DFT results

LaTiTaO$_6$ [P$\bar{3}$1c, No. 163], +1% biaxial strain in the (0001) plane
functional: DFT-PBEsol
energy relative to the unstrained cell: 2.501 meV/atom
mean in-plane stress, positive in tension: 2.991 GPa